compound & space group & system & functional & remark & result \\
\hline
P4Se5 & P2_1 & - & r2SCAN+rVV10 & - & calculated VBM–CBM gap 1.75 eV \\
GaH4Li & Cmcm & - & DFT (r2SCAN) & - & Ga–H nearest-neighbor distance 1.57 Å; Li–H nearest-neighbor distance 1.94 Å \\
AsPdSc & P-62m & - & DFT (r2SCAN) & - & ρ × λ (worst axis) 130 ×10⁻¹⁶ Ω m² \\
Au2FeMn5N2 & I4/mmm & - & DFT-PBEsol & - & mean atomic volume 11.9 Å^3/atom \\
Br6GdK3 & C2 & - & r2SCAN+rVV10 & - & mean atomic volume 38.6 Å^3/atom \\
FeO24P6V3 & R3 & - & r2SCAN+U & - & me* (∥ ab) 8.8 mₑ; electron mass parallel to the c-axis 9.5 mₑ \\
Cu3Na2P2Rb & R-3m & - & r2SCAN shifted to the HSE06 gap & - & RI at 589 nm (polarization ⊥ c) 4.39; refractive index along the c axis at 589 nm 2.99 \\
InNb3 & Pm-3n & - & DFT (r2SCAN) & - & D_calc 8.75 g cm⁻³; energy relative to competing phases 33 meV per atom; atomisation energy per atom 5.48 eV atom⁻¹; DOS at the Fermi level 1.62 per eV per atom \\
InSbSe3 & Pnma & - & r2SCAN+rVV10 & - & Vzz at the In nucleus -4.44 ×10²¹ V/m²; η of the EFG at In 0.94; unsigned quadrupole coupling constant (QCC) of In 82.9 MHz; highest nuclear quadrupole resonance frequency of indium 12.8 MHz; Vzz at the Sb nucleus -18.1 ×10²¹ V/m²; η of the EFG at Sb 0.15 \\
BeGeMgO4 & I-4 & - & DFT (r2SCAN) & - & Be–O nearest-neighbor distance 1.62 Å; Ge–O nearest-neighbor distance 1.76 Å; Mg–O nearest-neighbor distance 2.00 Å \\
CCrV & P3m1 & - & DFT (r2SCAN) & - & mean atomic volume 10.3 Å^3/atom \\
P63/mmc Sr(0001) on R3m ZrCl2(0001) & - & - & r2SCAN+rVV10 with HSE06 band edges & this method failed a lab check: a barrier's change between two metals on one substrate & Ec − EF at the interface 0.51 eV; EF − Ev at the interface 0.86 eV \\
CaCu3Si2 & P6_3/mmc & - & vdW-DF-cx & doubtful: it includes the strain energy of another functional's geometry & total energy with respect to the P6/mmm structure -29.15 meV per atom \\
Br4In2Se & I4/mmm & - & DFT (LDA) & - & lowest optical-branch frequency at the BZ center (negative for an imaginary mode) 25.25 1/cm \\
CuF6Ni2 & P4_2/mnm & - & r2SCAN+U & - & energy above hull (E_hull) 13 meV per atom; D_calc 4.89 g cm⁻³ \\
H2O4S & P2_1/c & - & r2SCAN+rVV10 & - & H 1s PDOS per atom integrated over occupied states 0.4; mean energy of the filled hydrogen 1s states measured from the valence band edge -8.09 eV; S 3p PDOS per atom integrated over occupied states 1.3; mean energy of the filled sulfur 3p states measured from the valence band edge -6.29 eV; O 2p PDOS per atom integrated over occupied states 4.8; mean energy of the filled oxygen 2p states measured from the valence band edge -2.85 eV \\
Ge4Ir3La2Ru & P-4m2 & - & DFT (r2SCAN) & - & N(EF) 0.48 per eV per atom \\
Sr3Ga4O9 & P-1 & at 300 K & DFT (r2SCAN) & - & 100 × F_cubic/F_harmonic at classical thermal displacements 17; Γ_4ph as a percentage of Γ_total for heat-carrying phonons 16; coherence contribution to lattice thermal conductivity in percent 21 \\
2H-BaNiO3 & - & - & PBEsol+DMFT & - & calculated VBM–CBM gap 1.93 eV \\
C22H20CuN4O6 & P-1 & (001) facet, terminated by H (out of CH) over O, H, CN (out of C2N), C, H, C, C (out of C2N), H, C (out of CH) and H & r2SCAN+rVV10 & - & surface energy per unit area 0.18 J m⁻² \\
NdPdTl & P-62m & - & DFT (r2SCAN) & - & Nd 5d PDOS per atom integrated over occupied states 2.1; EF-referenced center of mass of the occupied Nd 5d partial DOS -2.18 eV; Pd 4d PDOS per atom integrated over occupied states 9.3; EF-referenced center of mass of the occupied Pd 4d partial DOS -3.11 eV; Tl 6s PDOS per atom integrated over occupied states 1.3; EF-referenced center of mass of the occupied Tl 6s partial DOS -6.87 eV \\
PdS5 & C2/m & - & hybrid DFT (HSE06) & - & calculated lowest direct band-gap energy E_dir 1.323 eV \\
Ti2S & Pnnm & - & DFT (r2SCAN) & - & unscreened Drude ħω_p 2.23 eV; lowest bare plasma energy over all polarisations 1.89 eV; lowest plasmon energy 21.29 eV; localised surface plasmon Q factor (−ε1/ε2) for 633 nm light 0.01; solar absorptivity of the opaque material 42 %; daylight transmission at 10 nm thickness 22 % \\
SrLaPd4 & F-43m & - & DFT (r2SCAN) & metallic, and in good metals electrons carry most of the heat & Pugh's ratio B/G 3.29; longitudinal speed of sound 3.99 km/s; transverse elastic wave velocity vt 1.85 km/s; average sound velocity 2.09 km/s; Debye characteristic temperature 229 K; minimum lattice thermal conductivity κ_min 0.58 W/m·K \\